Computed values

When ReMnAl2Ge2 [P-4m2, tetragonal] is calculated with DFT-PBEsol (remark: another spin order may be lower), the magnetic moment is 2.70 μB per formula unit. We ran DFT-r2SCAN on Li2GeF6 (lithium hexafluorogermanate) [P321, trigonal] and found that its magnetic moment is 0.00 μB per formula unit. We ran DFT-HSE06 on NaSr(BF4)(SO4) [Pmmn] and found that its magnetic moment is 0.00 μB per formula unit. When Li15Cu8As6 [R-3m, rhombohedral] is calculated with BEEF-vdW, the magnetic moment is 0.00 μB per formula unit.